Computed values

We ran r²SCAN on ScNi2Cu [#139] and found that its shortest Ni–Cu distance is 2.59 angstrom and its shortest Sc–Ni distance is 2.59 angstrom. When YCoSi2 [#11] is calculated with r²SCAN, the shortest Co–Si distance is 2.24 angstrom and the shortest Y–Si distance is 2.90 angstrom.